Calculated properties

## K2Li3FeO4 in P21/c
r²SCAN+U results
energy above hull: 0.0 meV/atom
density: 2.93 g/cm³

## Cs3AcF7 in Cm
DFT (r2SCAN) results
energy above hull: 92 meV/atom
cohesive energy: 4.25 eV/atom
density: 4.41 g/cm³
formation energy with spin-orbit coupling: -3.181 eV/atom

## Ge$_{2}$Na$_{2}$O$_{7}$Sn$_{2}$ in P$\bar{3}$
DFT (r2SCAN) results
energy above hull: 0.0 meV/atom
cohesive energy: 4.57 eV/atom
density: 4.62 g/cm³
formation energy with spin-orbit coupling: -1.769 eV/atom

## AlNaO$_{8}$Si$_{3}$ in Pc
DFT (r2SCAN) results
energy above hull: 0.0 meV/atom
cohesive energy: 6.19 eV/atom
density: 2.55 g/cm³
expt.: AlNaO8Si3 (phase not stated): density = 2.61 g/cm³